Computed values

- CsHgAsO4 (P-1): r²SCAN hole mass (at 11° from a) 2.4 m_e, hole mass (at 7° from b) 5.6 m_e, hole mass (at 2° from the normal to the ab plane) 27 m_e
- Rb2BaSnSe4 (I-42m): r²SCAN+rVV10 hole mass (in the ab plane) 1.6 m_e, hole mass (along c) 2.8 m_e
- Tl5CoCl8 (I-4m2): r²SCAN+U+rVV10 hole mass (in the ab plane) 3.5 m_e, hole mass (along c) 3.1 m_e
- NaAcS2 (I4_1/amd): r²SCAN+rVV10 hole mass (in the ab plane) 1.1 m_e, hole mass (along c) 5.9 m_e
- Cs2CaI3Br (Immm): r²SCAN+rVV10 hole mass (along b) 2.5 m_e, hole mass (along c) 2.7 m_e, hole mass (along a) 12 m_e
- Na4CaGe2Se6 (C2): r²SCAN+rVV10 hole mass (at 2° from the normal to the bc plane) 0.91 m_e, hole mass (along b) 2.9 m_e, hole mass (at 2° from c) 4.8 m_e
- Zn2Ti2SnO7 (Cmcm): r²SCAN hole mass (along b) 1.7 m_e, hole mass (along c) 1.9 m_e, hole mass (along a) 24 m_e
- SrPbSiS4 (P21/m): r²SCAN+rVV10 hole mass (along b) 0.85 m_e, hole mass (at 6° from [101]) 1.5 m_e, hole mass (at 20° from [10−1]) 7.0 m_e
- SrCoO2Br (Cmcm): r²SCAN+U hole mass (along c) 3.1 m_e, hole mass (along a) 3.9 m_e
- Sr2Si2O5(OH)2·H2O (Fdd2): r²SCAN hole mass (along a) 5.7 m_e, hole mass (along c) 7.9 m_e, hole mass (along b) 12 m_e
- Li2AgNbS4 (Pmn2_1): r²SCAN hole mass (along b) 2.8 m_e, hole mass (along c) 3.0 m_e, hole mass (along a) 5.2 m_e
- CuCdF5 (P-1): r²SCAN hole mass (at 24° from [110]) 0.93 m_e, hole mass (at 20° from [1−1−1]) 3.0 m_e
- Rb3Cd2Br7 (I4/mmm): r²SCAN+rVV10 hole mass (in the ab plane) 2.3 m_e, hole mass (along c) 12 m_e
- TlLa2IO8 (C2/m): r²SCAN hole mass (at 9° from [10−1]) 1.9 m_e, hole mass (along b) 2.5 m_e, hole mass (at 15° from [101]) 8.6 m_e
- BiSb3Te3S3 (Cm): r²SCAN+rVV10 hole mass (along b) 0.20 m_e, hole mass (at 22° from [101]) 0.21 m_e, hole mass (at 30° from [10−1]) 0.37 m_e
- rhombohedral yttrium oxychloride: r²SCAN+rVV10 hole mass (in the ab plane) 3.6 m_e, hole mass (along c) 1.8 m_e
- platinum pyrophosphate (P2_1/c): r²SCAN hole mass (at 2° from [101]) 1.4 m_e, hole mass (along b) 2.9 m_e, hole mass (at 15° from [10−1]) 3.4 m_e
- Y2NiCoO6 (P2_1/c): r²SCAN+U hole mass (at 10° from the normal to the ab plane) 0.68 m_e, hole mass (along b) 1.4 m_e, hole mass (at 10° from a) 2.0 m_e
- PrHoS3 (Cmcm): r²SCAN hole mass (along c) 0.38 m_e, hole mass (along a) 1.4 m_e, hole mass (along b) 1.4 m_e
- MnPtO4 (I4_1md): r²SCAN+U hole mass (in the ab plane) 2.5 m_e, hole mass (along c) 2.8 m_e
- BaP2TeS8 (R-3): r²SCAN hole mass (in the ab plane) 1.9 m_e, hole mass (along c) 2.1 m_e
- gold difluoride (Immm): r²SCAN+rVV10 hole mass (along a) 1.7 m_e, hole mass (along b) 20 m_e, hole mass (along c) 20 m_e
- SrAl2As2 (R-3m): r²SCAN+rVV10 hole mass (in the ab plane) 0.50 m_e, hole mass (along c) 0.091 m_e
- cobalt phosphosulfide (Pmn2_1): r²SCAN hole mass (along a) 0.34 m_e, hole mass (along b) 0.37 m_e, hole mass (along c) 0.73 m_e